DFT results

Compound  Symmetry  Method  Result
Pt8Li  I4/mmm  HISS  unit cell volume 261.6 Å³; number of atoms in the cell 18
CdHg2ZnTe4  Amm2  MACE-MPA-0 (machine-learned potential)  cell volume (16 atoms) 561.4 Å³
B1 LaAs  -  DFT (r2SCAN)  unit-cell volume 238.0 Å³; number of atoms in the cell 8
F6 Fr1 Tc1  R-3m, No. 166  DFT (r2SCAN)  unit-cell volume (hexagonal axes, Z = 3) 468.7 Å³